First-principles data

At the DFT-HSE06 level, Sr3ZnO4 (Cmmm) shows an ε<sub>∞</sub> of 3.74, a refraction index of 1.93, a birefringence δ of 0.041, a reflectance in the transparent region below the gap of 0.101 and an electronic polarizability of 14.2 Å³ per formula unit.

According to r2SCAN+U and HSE06, monoclinic Co<sub>2</sub>O<sub>7</sub>Ta<sub>2</sub> (C2/m) (remark: has imaginary modes) has an ε<sub>∞</sub> of 3.79, a refraction index of 1.95, a birefringence δ of 0.058, a reflectance in the transparent region below the gap of 0.103, an electronic polarizability of 17.0 Å³ per formula unit and a maximum polar-mode LO frequency ω<sub>LO</sub> of 1022 1/cm.